Simulation summary

Crystal	Symmetry	Method	Remark	Result
wurtzite InSb	P63mc	rev-vdW-DF2	-	unit cell volume (Z = 2) 146.7 Å³
monoclinic Sn₂GeSi	Cm, no. 8	revPBE	-	unit cell volume 192.8 Å³; number of formula units Z 2
RhAl4	I4/m	MACE-MPA-0 (machine-learned potential)	-	unit cell volume 148.8 Å³; number of formula units Z 2; volume per atom 14.88 Å³
tetragonal Ba₄Zr₃S₁₀	I4/mmm, no. 139	r2SCAN+rVV10	-	unit cell volume 890.5 Å³; number of atoms in the cell 34; volume per atom 26.19 Å³
Ni5CuSn6	P-3m1	MS2	-	unit cell volume 201.9 Å³; number of formula units Z 1; volume per atom 16.82 Å³
trigonal Sc₄In₂O₉	P3̄c1, no. 165	r2SCAN meta-GGA	-	unit cell volume 361.5 Å³; number of formula units Z 2; volume per atom 12.05 Å³
CuPt-ordered Ga2PAs	R3m	DFT-LDA	-	unit cell volume (hexagonal axes, 12 atoms) 251.3 Å³
Mn5Fe	Cmmm	DFT (PBEsol)	doubtful	unit cell volume (Z = 2) 126.9 Å³; volume per atom 10.57 Å³
orthorhombic EuZn₂Si₂	Fmmm, no. 69	PET-OMat-S (machine-learned potential)	-	unit cell volume 371.3 Å³; number of formula units Z 4; volume per atom 18.56 Å³
cubic CsAu	Fm3̄m, no. 225	HSE06 hybrid DFT	-	unit cell volume (8 atoms) 414.6 Å³
orthorhombic Zr₂SeS	Imma, no. 74	DFT (PBEsol)	-	unit cell volume 295.8 Å³; number of formula units Z 4
hexagonal ScAsSe₂Te₂	P6̄m2, no. 187	PBE+D3(BJ)	-	unit cell volume 149.2 Å³; number of formula units Z 1
monoclinic Y₂NICl₂	C2/m, no. 12	r2SCAN+rVV10	-	unit cell volume (24 atoms) 654.7 Å³; volume per atom 27.28 Å³
tetragonal LuCu₄Al₈	I4/mmm, no. 139	DFT (PBEsol)	-	unit cell volume (26 atoms) 382.8 Å³
tetragonal YI	P4/nmm, no. 129	r2SCAN+rVV10	-	unit cell volume 135.0 Å³; number of formula units Z 2
rhombohedral LiGeI₃	R3m, no. 160	r2SCAN+D4	-	unit cell volume (hexagonal axes, Z = 3) 511.8 Å³; volume per atom 34.12 Å³
defect chalcopyrite ZnIn₂Se₄	-	PET-OMat-S+D3(BJ) (machine-learned potential)	-	unit cell volume (14 atoms) 374.1 Å³
orthorhombic Ba₂Br₅	Ibam, no. 72	HSE12	-	unit cell volume (Z = 4) 926.7 Å³; volume per atom 33.09 Å³
Pb(OH)2	Pnnm	r2SCAN+rVV10	-	unit cell volume (Z = 2) 132.2 Å³
tetragonal YBiO₂Se	I4mm, no. 107	DFT (PBEsol)	-	unit cell volume 175.4 Å³; number of atoms in the cell 10
Ca2Hg3CdO6	P63/mcm	r2SCAN meta-GGA	-	unit cell volume 407.0 Å³; number of formula units Z 2; volume per atom 16.96 Å³
tetragonal Ag₃BeF₅	I4/mcm, no. 140	r2SCAN meta-GGA	-	unit cell volume (36 atoms) 449.3 Å³
monoclinic C₆Br₄O₆Ru₂	C2/m, no. 12	PET-OMat-S+D3(BJ) (machine-learned potential)	-	unit cell volume 721.0 Å³; number of formula units Z 2
orthorhombic ordered Ni₂Ge₀.₅Si₀.₅	Pmmn, no. 59	DFT (PBE)	-	unit cell volume (12 atoms) 137.9 Å³